Compound  Symmetry  Case  Theory  Result
rock-salt calcium sulfide  Fm3̄m, cubic  -1% strain applied along the [001] axis  GGA-PBEsol  VRH Poisson's ratio 0.225; longitudinal acoustic velocity (polycrystalline average) 6.681 km s⁻¹; speed of sound (shear waves, polycrystal) 3.978 km s⁻¹; Debye characteristic temperature from elastic data 466.8 K
calcite CaCO3  R-3c  -  GGA-PBE  hole conductivity effective mass (directional harmonic mean) 2.642 m_0